DFT results

With DD-r2SCANH with spin-orbit coupling, we obtain for Bi2O3 (R-3c) an excess of the least direct gap over the band gap by DD-r2SCANH of 0.46 eV. Calculations on As16S17 (P1) with DD-r2SCANH with spin-orbit coupling yield an excess of the least direct gap over the band gap by DD-r2SCANH of 0.00 eV. Calculations on SnAs₂O₇ (C2, #5) with DD-r2SCANH with spin-orbit coupling yield an excess of the least direct gap over the band gap by DD-r2SCANH of 0.00 eV. With DD-r2SCANH with spin-orbit coupling, we obtain for Li2BeNb4O8 (R-3m) an excess of the least direct gap over the band gap by DD-r2SCANH of 0.00 eV. Calculations on 2H-MoS2 (P63/mmc) with DD-r2SCANH with spin-orbit coupling yield an excess of the least direct gap over the band gap by DD-r2SCANH of 0.63 eV. Calculations on DyCu₃S₃ (R-3, #148) with DD-r2SCANH (remark: 4f levels left out) yield an excess of the least direct gap over the band gap by DD-r2SCANH of 0.33 eV.